Calculated properties

formula & system & method & r²SCAN-calculated mean κph at room temperature [W/mK] & lattice thermal conductivity along the least conductive direction at room temperature (BTE, r2SCAN) [W/mK] & lattice thermal conductivity anisotropy ratio κ_max/κ_min at room temperature (BTE, r2SCAN) & mean relative spectral width of the phonon modes at room temperature from Boltzmann transport theory at the r²SCAN level [%] & off-diagonal share of the lattice thermal conductivity at room temperature from r2SCAN Boltzmann transport [%] \\
\hline
half-Heusler HfNiSi & temperature: 300 & Boltzmann equation in r²SCAN & 29.9 & 29.94 & 1.00 & 0.46 & 0.13 \\